1. cubic O3PbTi, CB electrons: r2SCAN with spin–orbit coupling thermoelectric power (TEP) at 600 K with doping of 1e+18 per cubic centimetre -747 μV/K, thermoelectric power (TEP) at 600 K with doping of 1e+19 per cubic centimetre -548 μV/K, thermoelectric power (TEP) at 600 K with doping of 1e+20 per cubic centimetre -350 μV/K, thermoelectric power (TEP) at 600 K with doping of 1e+21 per cubic centimetre -155 μV/K
2. monoclinic O3TiW (100) (space group C2/m, monoclinic), 20.8 Å thick film: r2SCAN mean density of states in a window of roughly ±0.2 eV centred on E_F 0.507 states/eV per atom
3. monoclinic I6K2Re (space group P21/c, monoclinic): r2SCAN+rVV10 second-order elastic constant C11 19.5 GPa, second-order elastic constant C12 10.1 GPa, second-order elastic constant C13 13.1 GPa, second-order elastic constant C22 18.8 GPa, second-order elastic constant C23 12.2 GPa, second-order elastic constant C33 20.9 GPa
4. BP(110) covered by C49-TiSi2: r2SCAN interfacial energy γ 1.73 J m-2
5. double perovskite Ba2InNbO6: GW (G₀W₀@r2SCAN) calculated band-gap energy 5.47 eV
6. tetragonal CoO (space group P42/mnm, tetragonal): r2SCAN+U incompressibility 135 GPa [experiment: CoO (Fm-3m): bulk modulus 185 GPa (polycrystal, 298 K)]
7. CdTe(001) covered by Sc: r2SCAN interfacial energy γ -1.20 J m-2
8. orthorhombic Al2As3In (space group Imm2, orthorhombic), (001) biaxial strain, ε = -3.6%: HSE06 calculated band-gap energy 1.75 eV